DFT results

crystal & symmetry & functional & 3d-projected electron count per Ni site in the occupied bands & DOS-weighted average of E − E_F over occupied Ni 3d states [eV] & 5s-projected electron count per In site in the occupied bands & DOS-weighted average of E − E_F over occupied In 5s states [eV] & 5p-projected electron count per In site in the occupied bands & DOS-weighted average of E − E_F over occupied In 5p states [eV] \\
\hline
Ni5InSe & P4/mmm & DFT (r2SCAN) & 8.9 & -1.96 & 1.2 & -7.14 & 2.6 & -4.09 \\